Computed values

[r²SCAN+U] double perovskite La2CoPtO6: 11 component of the elastic stiffness tensor in Voigt notation = 240 GPa, 12 component of the elastic stiffness tensor in Voigt notation = 147 GPa, 13 component of the elastic stiffness tensor in Voigt notation = 138 GPa, 22 component of the elastic stiffness tensor in Voigt notation = 196 GPa, 23 component of the elastic stiffness tensor in Voigt notation = 132 GPa, 33 component of the elastic stiffness tensor in Voigt notation = 252 GPa
[r2SCAN] PaMoO5 [C2/c]: volume = 13.8 Å³ per atom
[r²SCAN+rVV10] Ra2OIF [C2/m]: VB1–VB2 splitting = 0.00 eV
[r2SCAN] Ba6Bi3Se2 [I4/mmm, No. 139]: calculated density = 5.189 g/cc, mean distance to the closest neighbouring atom = 3.224 Å, unit-cell parameter a = 6.131 Å, unit-cell parameter c = 27.39 Å, mean bond length between the Se site and its 5 nearest neighbours = 3.087 Å
[HSE06] Bi14WO24 [P1, No. 1]: optical dielectric constant = 4.86, index of refraction (n) = 2.21, birefringence = 0.021, below-gap reflectance = 0.141, electronic polarisability = 89.6 Å³ per formula unit
[r2SCAN] HfGaGe [Cmcm, No. 63]: reflectance at a wavelength of 450 nm = 56 %, reflectance at a wavelength of 550 nm = 51 %, reflectance at a wavelength of 633 nm = 49 %, reflectance at a wavelength of 650 nm = 48 %
[r2SCAN] Mg3Ir2PtIn3 [P-62m, No. 189]: G-modulus = 44.8 GPa, Young modulus = 119 GPa, Poisson's ratio = 0.33, calculated density = 10.4 g/cc, bulk modulus under hydrostatic loading = 114 GPa, universal anisotropy factor AU = 0.19
[PBEsol] Ti10Sn3Sb3 (0001) [P-62m, No. 189]: surface energy = 1.48 J m⁻²